First-principles data

CuSrBa (space group I4mm) by PET-MAD-S 1.6 (machine-learned potential) -> volume 38 A^3/atom
La3GeTe2 (space group P-3m1) by PET-OMAD-S (machine-learned potential) -> softest optical mode frequency at q = 0 (negative if unstable) 76.09 cm-1
ordered Ac₂NOBr₀.₅Cl₀.₅ (space group Cm) by DFT-PBEsol -> relative permittivity εr (electronic contribution, averaged over directions) 5.149, mean long-wavelength refractive index 2.269
Ga₃LiK₂F₁₂ (space group R3̄m) by DFT-HSE06 -> theoretical energy band gap 7.8 eV
HgCu₂SiSe₄ (space group I4̄2m) by PET-OMAD-S (machine-learned potential) -> softest optical mode frequency at q = 0 (negative if unstable) 33.70 cm-1
InAg₉Ca₂ (space group R3̄m) by DFT-r2SCAN -> average net Bader charge per Ca atom 1.38 e, average net Bader charge per Ag atom -0.32 e, average net Bader charge per In atom 0.14 e
brownmillerite In₂Ba₂O₅, 600 K by DFT-r2SCAN -> cubic anharmonicity of the forces at classical thermal amplitudes as a percentage of the harmonic term 28, four-phonon scattering as a percentage of all scattering of heat-carrying phonons 14, 100 × κC/(κP + κC) 30
amorphous La2Si2O7, interstitial N by DFT-HSE06 (remark: this method missed its lab check; a learned potential made the glass) -> standard deviation of the vertical +1 → 0 trap level above the valence band edge, taken over sites 0.37 eV, standard deviation of the vertical 0 → +1 trap level above the valence band edge, taken over sites 0.69 eV, standard deviation of the vertical 0 → -1 trap level above the valence band edge, taken over sites 0.45 eV, standard deviation of the vertical -1 → 0 trap level above the valence band edge, taken over sites 0.49 eV, standard deviation of the vertical -2 → -1 trap level above the valence band edge, taken over sites 0.44 eV, standard deviation of the vertical -2 → -3 trap level above the valence band edge, taken over sites 0.65 eV
ScZrAu2Ga2 (space group P-6m2), (0001) surface, ending in Au over Ga by DFT-r2SCAN -> vacuum work function 4.9 eV
Cu₂VO₇P (space group Cm) by r2SCAN+U -> largest sphere-integrated spin magnetic moment 0.73 Bohr magnetons, energy of the lowest competing magnetic order relative to the lowest altermagnetic order -4.2 meV per magnetic atom
Mo₈W₂Nb (space group C2/m) by DFT-r2SCAN -> avg. Bader vol. (Nb) 14.0 Å³, avg. Bader vol. (W) 17.0 Å³, avg. Bader vol. (Mo) 15.8 Å³
TaYSb (space group P4/nmm), in the YHfSb lattice by DFT-r2SCAN -> phonon-limited basal-plane resistivity at 300 K 30.11 μΩ·cm, ρph(300 K) along c 62.14 μΩ·cm, dimensionless electron–phonon coupling λel-ph 0.337, mean free path le of conduction electrons at 300 K 5.653 nm
TaScBa₂O₆ (space group P4/mmm), uniaxially strained by -1.5% along [001], zero transverse strain by DFT (LDA) -> strain energy 3.343 meV atom⁻¹, σ (uniaxial, tension positive) -4.905 GPa
PtPb₂O₆ (space group Pnnm) by DFT-r2SCAN -> mh* (∥ a) 2.6 m_e, hole effective mass along b 2.8 m_e, effective mass of holes in the c direction 4.3 m_e
YAsO₄ (space group I4₁/amd) by DFT-r2SCAN -> softest optical mode frequency at q = 0 (negative if unstable) -665.0 cm-1
La₅As₄Se (space group Immm) by r2SCAN+rVV10 -> volume 29 A^3/atom